DFT results

VNi4As2 [P42/mnm, #136] by PBEsol+Gutzwiller → ratio of the Gutzwiller effective mass to the band mass 1.06, Sommerfeld coefficient γ per formula unit in the Gutzwiller approximation 7.2 mJ/(mol K²), single-axis root-mean-square local moment of the most magnetic atom in the Gutzwiller approximation 1.39 Bohr magnetons